[HSE06 hybrid DFT] ordered IrPTe0.75S0.25 (space group R3), -1.5% biaxial strain in the (0001) plane: lowest optical phonon at the zone centre (negative if imaginary) = 116.8 cm⁻¹
[r2SCAN meta-GGA] SnGa2Ni2 (space group P-3m1), -3% biaxial strain in the (0001) plane: lowest optical phonon at the zone centre (negative if imaginary) = 122.7 cm⁻¹
[r2SCAN meta-GGA] D019 Fe3Sn (space group P63/mmc), -1.2% biaxial strain in the (0001) plane: lowest optical phonon at the zone centre (negative if imaginary) = 107.2 cm⁻¹
[r2SCAN meta-GGA] Zn2MgTe3 (space group Pmn2_1): lowest optical phonon at the zone centre (negative if imaginary) = 35.30 cm⁻¹, mean lattice thermal conductivity at 300 K = 11.06 W/(m K), mean lattice thermal conductivity at 300 K with a single isotope of each element = 11.41 W/(m K)
[Stillinger-Weber (force field)] Zn5HgTe6 (space group P3m1): lowest optical phonon at the zone centre (negative if imaginary) = 23.75 cm⁻¹
[SevenNet-l3i5 (machine-learned potential)] Pb3CdSe3Te (space group R3m): lowest optical phonon at the zone centre (negative if imaginary) = 27.81 cm⁻¹
[DFT (PBEsol)] KTlPb2Br6 (space group R3): lowest optical phonon at the zone centre (negative if imaginary) = 31.17 cm⁻¹, mean electronic relative permittivity = 4.616, long-wavelength refractive index (mean over directions) = 2.149
[r2SCAN meta-GGA] Y2ZnIn (space group Fm-3m), +1.5% biaxial strain in the (110) plane, other dimensions held: lowest optical phonon at the zone centre (negative if imaginary) = 100.7 cm⁻¹
[MACE-MPA-0 (machine-learned potential)] MoTi3Si2 (space group Fmm2), +2% uniaxial strain along [010], other dimensions held: lowest optical phonon at the zone centre (negative if imaginary) = 97.96 cm⁻¹
[DFT (PBEsol)] SnZn2 (space group Fm-3m): lowest optical phonon at the zone centre (negative if imaginary) = 110.5 cm⁻¹
[HSE06 hybrid DFT] Ruddlesden-Popper Cd2Rb3Cl7: lowest optical phonon at the zone centre (negative if imaginary) = 27.30 cm⁻¹
[MACE-MPA-0+D3(BJ) (machine-learned potential)] SnCdS3 (space group R-3): lowest optical phonon at the zone centre (negative if imaginary) = 44.61 cm⁻¹
[DFT (PBEsol)] CuPtAgAl (space group F-43m): lowest optical phonon at the zone centre (negative if imaginary) = 118.5 cm⁻¹
[rVV10] germanium monoselenide (space group R-3m), +1.2% shear strain between [1-100] and [11-20]: lowest optical phonon at the zone centre (negative if imaginary) = 52.05 cm⁻¹
[PBEsol+D3(BJ)] CdI2-type SiS2 (space group P-3m1), +0.5% uniaxial strain along [11-20]: lowest optical phonon at the zone centre (negative if imaginary) = 250.7 cm⁻¹
[SOGGA11] niobium monoarsenide (space group I4_1md), +1.2% biaxial strain in the (100) plane: lowest optical phonon at the zone centre (negative if imaginary) = 136.6 cm⁻¹